Simulation summary

With r2SCAN, we obtain for Y2NiAu3Al4 (P-4m2) an energy above hull (E_hull) of 60 meV per atom, a cohesive energy of 4.49 eV/atom, a DOS at the Fermi level of 0.48 per eV per atom, a band-structure Sommerfeld coefficient γ_band of 11.3 mJ/(mol K²), a ρ of 8.31 g/cc and a formation enthalpy with spin-orbit coupling of -0.766 eV/atom. Calculations on Ni2AuInSb(11-20) surface (P3m1, trigonal) (4.2 Å thick) with PBEsol+DMFT yield a Sommerfeld coefficient γ of 18.825 mJ/(mol K²). With r2SCAN, we obtain for Y4BiN3 (P63/mmc, hexagonal) an energy above hull (E_hull) of 136 meV per atom, a cohesive energy of 5.76 eV/atom, a DOS at the Fermi level of 0.28 per eV per atom, a band-structure Sommerfeld coefficient γ_band of 5.20 mJ/(mol K²), a ρ of 7.06 g/cc and a formation enthalpy with spin-orbit coupling of -1.608 eV/atom. With r2SCAN, we obtain for TiW2Ir9 (P4/mmm, tetragonal) an energy above hull (E_hull) of 19 meV per atom, a cohesive energy of 7.57 eV/atom, a DOS at the Fermi level of 0.38 per eV per atom, a band-structure Sommerfeld coefficient γ_band of 10.8 mJ/(mol K²), a ρ of 20.58 g/cc and a formation enthalpy with spin-orbit coupling of -0.496 eV/atom.